Simulation summary

Crystal, Symmetry, Case, Theory, Remark, Result
RhNi3Mg4, No. 166, -, r2SCAN, -, R(450 nm) 46 %; R(550 nm) 59 %; R(633 nm) 67 %; R(650 nm) 68 %
Sn5SrBr12, No. 12, -, r2SCAN+rVV10, -, minimum tin–bromine bond distance d_min 2.99 Å; minimum strontium–bromine bond distance d_min 3.04 Å
cubic Sc2O3, -, F replacing O complexed with an O vacancy (F(O)–V(O)), HSE06, -, trap level Et − Ev (3+/2+) 3.23 eV; trap depth Ec − Et (3+/2+) 2.47 eV; trap level Et − Ev (2+/+) 3.98 eV; trap depth Ec − Et (2+/+) 1.72 eV; trap level Et − Ev (+/0) 5.07 eV; trap depth Ec − Et (+/0) 0.63 eV
CaYGa, Cmcm, -, r2SCAN, -, position of the reflectivity dip 700 nm; reflectivity at the dip 45 %
InCSO3F3, No. 2, -, r2SCAN+rVV10, -, electron effective mass for density of states calculations 2.3 m_0; conduction-band effective DOS at 300 K 9e+19 per cm³; CB1–CB2 separation 0.01 eV; hole effective mass mh* 5.8 m_0; mh* (DOS) 5.6 m_0; effective density of states for holes at T = 300 K 3.3e+20 per cm³
Ca2FeReO6, P21/c, -, r2SCAN+U, -, stiffness coefficient c11 209 GPa; stiffness coefficient c12 109 GPa; stiffness coefficient c13 97.3 GPa; stiffness coefficient c22 215 GPa; stiffness coefficient c23 109 GPa; stiffness coefficient c33 278 GPa
α-quartz SiO2, -, B replacing Si complexed with Cu at an interstitial site (B(Si)–Cu(i)), r2SCAN, -, metastable trap level Et − Ev (0/-) 6.09 eV
Ga3Zn2Y2, No. 63, -, r2SCAN, -, volume-specific absorption cross-section σ_abs/V of a small sphere in H₂O (400–700 nm) 12 μm²/μm³; volume-specific absorption cross-section σ_abs/V of a small sphere in H₂O (700–1350 nm) 4.6 μm²/μm³
MoW3Te2Se4S2, No. 156, -, r2SCAN+rVV10, -, W 5d orbital occupancy per atom 5.0; band center ε_5d − E_VBM of occupied W states -3.43 eV; Mo 4d orbital occupancy per atom 5.2; band center ε_4d − E_VBM of occupied Mo states -3.37 eV; Te 5s orbital occupancy per atom 1.8; band center ε_5s − E_VBM of occupied Te states -11.45 eV
GaCo4Mn2Si, No. 166, -, r2SCAN with spin–orbit coupling, -, spin part of the magnetisation 1.20 T
HgCdSTe, R3m, -, PBEsol+D3(BJ), doubtful: it includes the strain energy of another functional's geometry, formation energy -0.26 eV per atom
RuMn3S6, No. 148, -, r2SCAN, -, absolute value of eQV_zz/h at the sulfur nucleus 6.43 MHz; highest NQR transition frequency for S 3.22 MHz
MgSnO3, Pnma, -, PBEsol, -, lowest ω_opt(Γ) (< 0 if imaginary) -147.5 cm-1
"crystalline HfN on top of a-HfO2, with 4.5 O/nm² at the interface", -, -, r2SCAN with HSE06 band edges, a learned potential made the glass; doubtful, p-type Schottky barrier 4.08 eV
"Cu(111) covered by δ-NbN(100), lattice match 2", -, -, r2SCAN+rVV10, -, work of separation 2.05 J/m^2; shortest film–substrate distance 2.13 Å; ΔΦ (NbN relative to Cu) -1.94 eV
Pd5Te6, No. 12, -, r2SCAN, -, ρ_calc 8.23 g/cm^3; formation energy with respect to competing phases 76 meV per atom; cohesive energy (E_coh) 3.39 eV per atom; total DOS at the Fermi energy 0.62 per eV per atom